Calculated properties

compound  space group  functional  result
GdYGe2  Amm2  PET-OMat-S (machine-learned potential)  cell volume V (8 atoms) 187.7 Å³
Mo$_{2}$BC  Cmcm, No. 63  PBE0  cell volume V (Z = 4) 162.1 Å³
GaZnPdIr  P4mm, No. 99  r2SCAN  cell volume V 55.48 Å³; number of atoms in the cell 4
beta-ZrBaF$_{6}$  -  HSE06  cell volume V 484.7 Å³; number of atoms in the cell 32
MgCu4Zn2Ga  P4/mmm  r2SCAN  cell volume V 105.2 Å³; number of formula units Z 1
Bi31TcAs16S31Cl  Pm  r2SCAN+rVV10  cell volume V 2046 Å³; number of formula units Z 1
NaSrBa$_{2}$  Pmmm, No. 47  PBEsol  cell volume V 207.4 Å³; number of formula units Z 1
Mg$_{3}$SrO$_{4}$  Pm$\bar{3}$m, No. 221  r2SCAN  cell volume V 95.32 Å³; number of atoms in the cell 8; volume per atom 11.91 Å³
InSn$_{2}$Au$_{3}$  P$\bar{6}$m2, No. 187  PBEsol  cell volume V 132.2 Å³; number of atoms in the cell 6; volume per atom 22.03 Å³
Pb$_{3}$Se$_{2}$Te  C2/m, No. 12  GFN1-xTB (tight binding)  cell volume V (24 atoms) 654.7 Å³; volume per atom 27.28 Å³
Sn$_{4}$Co$_{2}$Pd  R$\bar{3}$m, No. 166  PBEsol  cell volume V (hexagonal axes) 387.7 Å³; number of formula units Z 3
ZnRh$_{3}$GeTe  P4/nmm, No. 129  r2SCAN  cell volume V (Z = 2) 209.2 Å³
La$_{6}$Ge$_{2}$SbTe$_{3}$  C2/m, No. 12  r2SCAN+rVV10  cell volume V 795.8 Å³; number of atoms in the cell 24
GaGdO$_{3}$  C2/m, No. 12  SevenNet-0 (machine-learned potential)  cell volume V (Z = 4) 282.2 Å³; volume per atom 14.11 Å³
CoCuLuP$_{2}$  F222, No. 22  PBEsol  cell volume V 269.1 Å³; number of formula units Z 4; volume per atom 13.46 Å³
CuRuO$_{3}$  Pmmm, No. 47  MACE-MPA-0 (machine-learned potential)  cell volume V 56.75 Å³; number of formula units Z 1